First-principles data

Task: estimate the PET-MAD-S 1.6 (machine-learned potential) result for monoclinic ordered In3Se1.5S2.5 [Cm, monoclinic].
Answer: unit-cell volume 711.3 Å³ and number of atoms in the cell 28

Task: estimate the MACE-MPA-0 (machine-learned potential) result for triclinic V3Mn2ReCo3Pt3 [P-1, triclinic].
Answer: volume of the conventional unit cell 157.9 Å³ and number of atoms in the cell 12

Task: estimate the rev-vdW-DF2 result for triclinic Sb2SnSe5 [P1, triclinic].
Answer: volume of the unit cell 259.3 Å³ and number of atoms in the cell 8

Q: What does PBE+U give for orthorhombic Li2MnCu2O4 [Cmcm, orthorhombic]?
A: The unit cell volume is 388.4 Å³ and the number of atoms in the cell is 36.

Q: What does DFT-r2SCAN give for tetragonal AgCuBr2 [P-4m2, tetragonal]?
A: The unit-cell volume is 104.7 Å³ and the number of formula units Z is 1.

Task: estimate the DFT-r2SCAN result for orthorhombic BaCuCmS3 [Cmcm, orthorhombic].
Answer: volume of the conventional unit cell 573.6 Å³, number of atoms in the cell 24 and volume per atom 23.90 Å³

Q: What does r2SCAN+rVV10 give for Sr2AgO3 [Cmcm]?
A: The unit-cell volume (Z = 8) is 739.2 Å³.

Task: estimate the DFT-PBEsol result for tetragonal BaCdAsF [P4/nmm, tetragonal].
Answer: cell volume V 181.5 Å³, number of formula units Z 2 and volume per atom 22.69 Å³

Q: What does DFT-PBE give for hexagonal LaZr2Zn6 [P6/mmm, hexagonal]?
A: The unit cell volume (Z = 1) is 174.2 Å³ and the volume per atom is 19.35 Å³.

Q: What does DFT-r2SCAN give for PdIn [P6/mmm]?
A: The unit cell volume (Z = 3) is 121.9 Å³.

Q: What does DFT-r2SCAN give for monoclinic NiPt4 [C2/m, monoclinic]?
A: The unit cell volume (Z = 6) is 439.2 Å³ and the volume per atom is 14.64 Å³.

Task: estimate the DFT-PBEsol result for tetragonal In2SbSe [P4/mmm, tetragonal].
Answer: unit cell volume (4 atoms) 103.4 Å³ and volume per atom 25.84 Å³